With r2SCAN, we obtain for La2YO3 in C2/m a unit cell volume of 191.6 Å³ and a number of formula units Z of 2.
Calculations on KBe3MnF9 in P-6c2 with PBE+U yield a unit cell volume of 393.4 Å³, a number of atoms in the cell of 28 and a volume per atom of 14.05 Å³.
Calculations on KCaZrBiO6 in F-43m with AM05 yield a unit cell volume of 573.8 Å³, a number of formula units Z of 4 and a volume per atom of 14.34 Å³.
Calculations on Sc2HfNi9 in P6_3/mmc with r2SCAN yield a unit cell volume of 307.0 Å³ and a number of formula units Z of 2.
With EAM (force field), we obtain for MoAl5 in P6_322 a volume of the unit cell (12 atoms) of 204.5 Å³.
With PET-OMAD-S (machine-learned potential), we obtain for YGe2 in P6/mmm a unit cell volume (3 atoms) of 62.71 Å³.
Calculations on Sr2CoSbO6 in P-1 with r2SCAN yield a volume of the unit cell of 255.0 Å³ and a number of formula units Z of 2.
With r2SCAN+rVV10, we obtain for NbCu2Zn3 in P4/mmm a cell volume V of 80.44 Å³ and a number of atoms in the cell of 6.
Calculations on LuZn3WN5 in Ima2 with r2SCAN yield a unit-cell volume of 497.2 Å³ and a number of formula units Z of 4.
Calculations on RbNbS2 in P-6m2 with PBEsol yield a cell volume (Z = 1) of 81.78 Å³.
With PBE+D3(BJ), we obtain for BiSb3Te6 in Cm a unit cell volume (Z = 2) of 637.3 Å³ and a volume per atom of 31.86 Å³.
With r2SCAN, we obtain for GdLuAl4 in F-43m a conventional cell volume (24 atoms) of 474.2 Å³.